{"compound": "Ag3Zn4", "space_group": "P6_3/m", "method": "r²SCAN", "Ag 4d PDOS per atom integrated over occupied states": 9.9, "occupied Ag 4d band centre relative to E_F [eV]": -5.35, "Zn 3d PDOS per atom integrated over occupied states": 10, "occupied Zn 3d band centre relative to E_F [eV]": -7.82}
{"compound": "NH4FeMo2O8", "space_group": "Pnma", "method": "r2SCAN+U", "Mo 4d PDOS per atom integrated over occupied states": 3.4, "occupied Mo 4d band center relative to the valence band maximum [eV]": -3.65, "O 2p PDOS per atom integrated over occupied states": 4.8, "occupied O 2p band center relative to the valence band maximum [eV]": -2.10}